Within HSE06, Ca2ZnO3 [Cmc21] is found to have a unit cell volume of 354.2 Å³, a number of atoms in the cell of 24 and a volume per atom of 14.76 Å³. Nb2MoZn [P4/mmm] was studied in r²SCAN-L, where its unit cell volume equals 66.14 Å³, its number of formula units Z equals 1 and its volume per atom equals 16.53 Å³. Y2Cu2O5 [Pna2_1] was studied in HSE06, where its unit cell volume (Z = 4) equals 470.9 Å³. Within mBEEF, VZrCN [I4_1md] is found to have a unit cell volume of 171.5 Å³, a number of formula units Z of 4 and a volume per atom of 10.72 Å³. Within r²SCAN+rVV10, AgBe2InTe4 [I-4] is found to have a unit cell volume of 435.7 Å³ and a number of atoms in the cell of 16. ordered KCl0.5Br0.5 [R-3m] was studied in WC, where its unit cell volume (hexagonal axes) equals 397.2 Å³ and its number of atoms in the cell equals 12. MgIrIn2 [P4_2/mnm] was studied in r2SCAN, where its unit cell volume equals 349.1 Å³, its number of atoms in the cell equals 16 and its volume per atom equals 21.82 Å³. Within PBE+D3, BiSbTe3 [C2/m] is found to have a unit cell volume (Z = 4) of 680.8 Å³.